Computed values

Pd2Au2MoTe5 [P312]; r2SCAN+rVV10; total magnetic moment per atom: 0.00 μB per atom
Y3Ag4Zn2 [C2/m]; r²SCAN; Bader partial charge averaged over Y sites: 1.65 e; Bader partial charge averaged over Ag sites: -1.02 e; Bader partial charge averaged over Zn sites: -0.44 e
wurtzite gallium nitride [P6_3mc], Be_Ga–v_Ga; r²SCAN (remark: Be_Ga–v_Ga(-4) may not be converged; Be_Ga–v_Ga can rearrange into a lower defect); (3-/4-) defect level above the top of the valence band: 2.60 eV
zinc-blende gallium arsenide, S_As–Se_As; r²SCAN; E(d = 5.67 Å) − E(nearest pair) for q = +2 (lowest found): -0.09 eV